According to CHGNet 0.3.0 (machine-learned potential), BaCd (Pm3̄m) has a unit-cell volume (Z = 1) of 79.33 Å³.
At the r2SCAN meta-GGA level, SrSi (Cmcm) shows a unit-cell volume (8 atoms) of 221.4 Å³.
At the r2SCAN+rVV10 level, Mo₂Pt₂Se₅Te₃ (P3m1) shows a unit-cell volume of 280.0 Å³ and a number of formula units Z of 1.
According to SevenNet-l3i5 (machine-learned potential), GaAl₃Sb₄ (Cc) has a unit-cell volume of 963.9 Å³, a number of formula units Z of 4 and a volume per atom of 30.12 Å³.
According to BEEF-vdW, Y₄CNS₂ (P2/m) has a unit-cell volume (Z = 1) of 147.5 Å³ and a volume per atom of 18.44 Å³.
At the PET-MAD-S 1.6 (machine-learned potential) level, K₂PdS₂ (Cmc2₁) shows a unit-cell volume of 496.0 Å³ and a number of atoms in the cell of 20.
According to HSEsol, AgBiCu₁₅Ga₈Al₇Te₃₂ (P4̄) has a unit-cell volume of 1747 Å³, a number of formula units Z of 1 and a volume per atom of 27.30 Å³.
At the GGA-PBEsol level, Sr₂CoGe (R3m) shows a unit-cell volume (hexagonal axes) of 358.8 Å³, a number of formula units Z of 3 and a volume per atom of 29.90 Å³.
At the PET-OMat-S (machine-learned potential) level, Mn₄OsGa (C2/m) shows a unit-cell volume (Z = 2) of 158.4 Å³.
According to PET-MAD-S 1.6 (machine-learned potential), vacancy-ordered double perovskite Rb₂TeCl₆ has a unit-cell volume of 1093 Å³, a number of atoms in the cell of 36 and a volume per atom of 30.36 Å³.
At the GGA-PBEsol level, HfPdCdZn (Pmmm) shows a unit-cell volume (4 atoms) of 68.92 Å³ and a volume per atom of 17.23 Å³.
According to r2SCAN meta-GGA, CaIn₂Bi (P4/mmm) has a unit-cell volume of 112.5 Å³ and a number of atoms in the cell of 4.
According to r2SCAN meta-GGA, LuTi2Ni4Pd5 (P4/mmm) has a unit-cell volume (12 atoms) of 167.0 Å³.
According to r2SCAN meta-GGA, MgPdAgAu (F4̄3m) has a unit-cell volume (16 atoms) of 266.1 Å³ and a volume per atom of 16.63 Å³.
According to r2SCAN meta-GGA, HfTiO4 (P2/c) has a unit-cell volume (12 atoms) of 132.8 Å³ and a volume per atom of 11.07 Å³.
At the r2SCAN+D3(BJ)-ATM level, SrPtSeO₆ (P312) shows a unit-cell volume of 118.8 Å³ and a number of atoms in the cell of 9.